DFT (PBEsol) gives titanium monoxide (TiO) in P6̄m2 (remark: doubtful) a density of states within about 0.2 eV of the Fermi level of 0.032 states/eV per atom.
DFT (PBEsol) gives Hf2Ni in I4/mcm a density of states within about 0.2 eV of the Fermi level of 0.978 states/eV per atom, a Drude plasma energy (mean over directions) of 2.319 eV, a Drude plasma energy (in the basal plane) of 2.278 eV, a Drude plasma energy (along c) of 2.398 eV, a resistivity times mean free path, ρλ (mean over directions) of 20.05 10⁻¹⁶ Ω m² and a resistivity times mean free path, ρλ (in the basal plane) of 20.11 10⁻¹⁶ Ω m².
vdW-DF-cx predicts that AlZn in Pmma has a density of states within about 0.2 eV of the Fermi level of 0.383 states/eV per atom.
r2SCAN meta-GGA predicts that rutile iridium oxide has a density of states within about 0.2 eV of the Fermi level of 0.473 states/eV per atom.
DFT-LDA predicts that dicalcium nitride (Ca₂N) in R3̄m (2 GPa) has a density of states within about 0.2 eV of the Fermi level of 0.309 states/eV per atom and a mean Fermi velocity of 4.387 10⁵ m/s.
DFT-LDA gives γ-titanium aluminide a density of states within about 0.2 eV of the Fermi level of 0.902 states/eV per atom and a mean Fermi velocity of 3.695 10⁵ m/s.
r2SCAN meta-GGA gives NbMoRhAl in P4mm a density of states within about 0.2 eV of the Fermi level of 0.809 states/eV per atom, a mean Fermi velocity of 2.882 10⁵ m/s, a Drude plasma energy (mean over directions) of 4.200 eV, a Drude plasma energy (in the basal plane) of 4.565 eV, a Drude plasma energy (along c) of 3.352 eV and a resistivity times mean free path, ρλ (mean over directions) of 10.19 10⁻¹⁶ Ω m².
PBE+D2 gives RuCuTi₂ in P4/mmm (same cell size and shape as RuCuAl₂) a density of states within about 0.2 eV of the Fermi level of 0.881 states/eV per atom and a mean Fermi velocity of 2.805 10⁵ m/s.
DFT (PBEsol) gives the (100) facet of FeB-type titanium monosilicide in Pnma (t_film = 9.8 Å) a density of states within about 0.2 eV of the Fermi level of 0.584 states/eV per atom.
DFT (PBE) predicts that ScAuGe in P6₃mc (+1% isotropic strain within the (0001) plane) (remark: doubtful) has a density of states within about 0.2 eV of the Fermi level of 0.186 states/eV per atom.
DFT (PBEsol) gives Mo₂AlN in P6₃/mmc a density of states within about 0.2 eV of the Fermi level of 0.787 states/eV per atom.
RPBE gives 1T-palladium ditelluride (-1.2% isotropic strain within the (0001) plane) a density of states within about 0.2 eV of the Fermi level of 0.498 states/eV per atom, a mean Fermi velocity of 6.184 10⁵ m/s, an energy relative to the unstrained cell of 2.676 meV/atom and a mean in-plane stress, positive in tension of -1.287 GPa.
MS2 gives boron phosphide (BP) in P6₃/mmc a density of states within about 0.2 eV of the Fermi level of 0.240 states/eV per atom, a mean Fermi velocity of 10.69 10⁵ m/s and an energy relative to the wurtzite structure of 1410 meV/atom.
r2SCAN meta-GGA gives TaTiC in P3m1 a density of states within about 0.2 eV of the Fermi level of 0.894 states/eV per atom, a mean Fermi velocity of 2.875 10⁵ m/s, a Drude plasma energy (mean over directions) of 4.407 eV, a Drude plasma energy (in the basal plane) of 4.318 eV, a Drude plasma energy (along c) of 4.580 eV and a resistivity times mean free path, ρλ (mean over directions) of 8.345 10⁻¹⁶ Ω m².
revPBE predicts that Ba2N in R-3m (-2.4% biaxial strain in the (0001) plane) has a density of states within about 0.2 eV of the Fermi level of 0.631 states/eV per atom and a mean Fermi velocity of 2.814 10⁵ m/s.
RPBE predicts that La3ScN in Pm-3m has a density of states within about 0.2 eV of the Fermi level of 1.186 states/eV per atom.